r2SCAN+rVV10 predicts that tetragonal InSbO₄ in I4₁md, #109 has a cell volume (Z = 4) of 292.1 Å³.
PBEsol+D3 gives CdHg3Te4 in Amm2 a cell volume V of 524.0 Å³ and a number of atoms in the cell of 16.